Al2GaK in No. 216 | rVV10 | unit-cell volume: 363.4 Å³ | number of atoms in the cell: 16
K2WF6 in P-62m | PET-OMat-S (machine-learned potential) | unit-cell volume: 138.5 Å³ | number of formula units Z: 1 | volume per atom: 15.39 Å³